Calculated properties

Crystal, Space group, Method, Result
KBaPSe4, Pnma, r2SCAN+rVV10, effective electron mass in the b direction 0.44 m_0; electron m* (∥ c) 0.73 m_0; electron effective mass along a 1.2 m_0
monoclinic RaSn3S4, Pm, r2SCAN+rVV10, effective electron mass in the b direction 0.20 m_0; me* at 11° from the (100) plane normal 0.32 m_0; me* at 11° from c 2.5 m_0
orthorhombic Tl2CuNbS4, Fddd, r2SCAN+rVV10, electron effective mass along a 0.84 m_0; electron m* (∥ c) 0.90 m_0; effective electron mass in the b direction 0.90 m_0
rhombohedral KTl2NdI6, R3, r2SCAN+rVV10, ab-plane effective electron mass 4.2 m_0; electron m* (∥ c) 2.0 m_0
Sb2Se2S, R-3m, r2SCAN+rVV10, ab-plane effective electron mass 0.15 m_0; electron m* (∥ c) 0.15 m_0
rhombohedral Ni5P6TeO24, R3, r2SCAN+U, ab-plane effective electron mass 3.4 m_0
monoclinic Rb3Y2NpSe6, C2/m, r2SCAN+rVV10, effective electron mass in the b direction 0.49 m_0; electron mass 4° off the a-axis 0.55 m_0; electron effective mass me* at 4° from the (001) normal 0.72 m_0
monoclinic RbHgBrF2, P2_1/m, r2SCAN+rVV10, electron mass 6° off the a-axis 0.39 m_0; effective electron mass in the b direction 0.65 m_0; electron effective mass me* at 6° from the (001) normal 0.94 m_0
monoclinic CuCo(SO4)2, P2_1/c, r2SCAN+U, me* at 2° from c 5.5 m_0; effective electron mass in the b direction 9.6 m_0
Hf3ZrS8, R-3m, r2SCAN+rVV10, ab-plane effective electron mass 0.48 m_0; electron m* (∥ c) 0.92 m_0
BaSeO3, P21/m, r²SCAN, me* at 5° from the (100) plane normal 1.1 m_0; effective electron mass in the b direction 1.4 m_0; me* at 5° from c 2.2 m_0
tetragonal BiAl2Te4, P4/nnc, r2SCAN+rVV10, ab-plane effective electron mass 1.1 m_0; electron m* (∥ c) 0.99 m_0
tetragonal TlInF2, P4mm, r2SCAN+rVV10, ab-plane effective electron mass 0.23 m_0; electron m* (∥ c) 0.61 m_0
CH3CsN2O, P212121, r2SCAN+rVV10, electron m* (∥ c) 0.57 m_0; electron effective mass along a 0.97 m_0; effective electron mass in the b direction 1.1 m_0
rhombohedral Bi3Zn2Ta3O14, R-3m, r²SCAN, ab-plane effective electron mass 0.74 m_0; electron m* (∥ c) 0.33 m_0
rhombohedral K4LaNp3S8, R-3m, r2SCAN+rVV10, ab-plane effective electron mass 0.47 m_0; electron m* (∥ c) 0.80 m_0